Within HSE, Sm6WO12 [R-3] is found to have a formation energy per atom of -3.35 eV/atom. In the lab, Sm6WO12 (phase not stated) shows a formation enthalpy of -6508.6 kJ/mol.
Within SG4, Al4S4BrClI2 [P1] is found to have a calculated electronic band gap of 1.76 eV.
InAsO4·H2O [P-1] was studied in r²SCAN, where its K_0 equals 52 GPa.
Within r²SCAN, CaAg7(P2O7)4 [C2] is found to have a calculated density of 4.42 g/cc, a decomposition energy (negative if stable) of 15 meV atom⁻¹ and a cohesive energy (E_coh) of 4.67 eV/atom.
Within DD-r2SCANH, SiH2F2 [C2/c] is found to have a calculated electronic band gap of 10.85 eV.
Within r²SCAN, HoErCF2 [P3m1] (remark: 4f levels left out) is found to have an E above hull of 0.0 meV atom⁻¹ and a calculated density of 8.96 g/cc.
the molybdenum manganese antimonide MoMnSb2 [Cm] was studied in r2SCAN+rVV10, where its volume equals 21.8 A^3/atom.
An atomically thin sheet of TlHCl2 [P2_1/m] (2 layers) was studied in rVV10, where its cleavage energy E_cl equals 0.22 J/m2.
Within r2SCAN+U+rVV10, Mg2CrBr6 [C2/m] is found to have an E above hull of 14 meV atom⁻¹ and a calculated density of 4.04 g/cc.
Hf7AlC2N2 [Pmm2] (+1.5% biaxial strain in the (001) plane) was studied in GGA-PBEsol, where its volume equals 15.3 A^3/atom.
the calcium magnesium zinc oxide CaMg30ZnO32 [P4/mmm] was studied in r²SCAN, where its magnitude of C_Q(Zn) equals 2.78 MHz and its Zn NQR frequency ν_NQR (highest line) equals 0.835 MHz.
the indium gallium aluminum nitride In3GaAlN5 [R3m] was studied in r2SCAN+rVV10, where its effective mass of electrons equals 0.08 mₑ.
the calcium nickel oxide Ca4NiO6 [R-3c] (at 300 K) was studied in r2SCAN+U, where its lattice thermal conductivity equals 5.3 W/(m K), its isotope-pure lattice thermal conductivity (LTC) equals 5.3 W/(m K), its lattice thermal conductivity at a crystallite size of 100 nm equals 4.2 W/(m K), its lattice component of thermal diffusivity equals 1.9 mm²/s, its ρc_v equals 2.74 MJ/(m³ K) and its heat-capacity-weighted relative anharmonic linewidth (% of phonon frequency) equals 1.6.
Within r²SCAN, the (010) facet of barium tin fluoride Ba2SnF8 [C2/m] (terminated by 2 F, with Ba2SnF4 beneath, from the bulk band edges) is found to have a conduction band minimum below the vacuum level of 2.63 eV.
Within vdW-DF3-opt2, the scandium titanium germanide ScTiGe [P4/nmm] is found to have a calculated electronic band gap of 0.00 eV.
K2BaPaTe4 [P2/m] was studied in r2SCAN+rVV10, where its EFG V_zz (Ba) equals 4.56 ×10²¹ V/m², its EFG asymmetry parameter η at the Ba site equals 0.93, its magnitude of C_Q(Ba) equals 26.0 MHz and its Ba NQR frequency ν_NQR (highest line) equals 14.8 MHz.
Within r²SCAN, the (101) facet of La-Au-Al compound LaAuAl [Pnma] (La-terminated, with LaAu beneath) is found to have a surface energy γ of 0.82 J/m2.
AlNi3Pt4 [I4/mmm] was studied in HSE, where its DOS near E_F (about ±0.4 eV) equals 0.310 states/eV per atom, its spin polarization near the Fermi level equals -38.14 %, its maximum phonon frequency at Γ (simulation cell) equals 271.7 cm^-1 and its maximum spin magnetic moment on a single atom equals 1.288 μB.
cubic InP(110) with a rhombohedral MgTiO3(10-14) overlayer was studied in r2SCAN+rVV10, where its work of separation (WoS) equals 0.642 J/m2, its closest atomic contact across the interface equals 2.16 Å and its interfacial dipole equals -0.421 eV.
the cesium bismuth tin iodide CsBiSnI6 [P312] was studied in r2SCAN+rVV10, where its E above hull equals 58 meV atom⁻¹, its cohesive energy (E_coh) equals 2.49 eV/atom, its calculated density equals 4.52 g/cc and its ΔH_f (incl. SOC) equals -0.720 eV/atom.
IrAgBi2O8 [P2/m] was studied in r2SCAN+rVV10, where its DOS near E_F (about ±0.4 eV) equals 0.432 states/eV per atom.
Within r²SCAN, the Dy-Co-Ga compound Dy2CoGa8 [P4/mmm] (remark: metallic, and in good metals electrons carry most of the heat) is found to have a bulk modulus divided by modulus of rigidity of 1.62, a longitudinal acoustic velocity of 4.43 km/s, a transverse speed of sound of 2.58 km/s, an average sound velocity of 2.86 km/s, a θ_D of 328 K and a minimum lattice thermal conductivity of 0.79 W/(m K).
C18H19NO2 [P-1] was studied in r2SCAN+rVV10, where its E above hull equals 152 meV atom⁻¹, its cohesive energy (E_coh) equals 4.98 eV/atom and its calculated density equals 1.30 g/cc.
Within r2SCAN-L, MnTeS2 [R-3m] (-1% biaxial strain in the (0001) plane) is found to have a calculated electronic band gap of 0.00 eV.